Calculations on L10 manganese aluminum with PBEsol yield a plasma frequency per spin channel of 3.0 eV, a Fermi-level DOS for each spin direction of 0.23 per eV per atom, a λep in each spin channel of 0.27 and an electron–phonon transport coupling constant λtr for carriers of either spin of 0.29. Calculations on AuCa₃Ge₂In₃ (space group P6̄2m, no. 189) with PBEsol+SOC yield a Drude plasma energy of 2.9 eV, a square root of the mean-square Fermi velocity of 0.62 ×10⁶ m/s, an ω_log of 13 meV, a ħω̄_2 of 16 meV, an EPC constant λ × second moment of the phonon energy ⟨ω²⟩ of 40 meV² and an energy below which phonons contribute 50% of the EPC constant λ of 13 meV.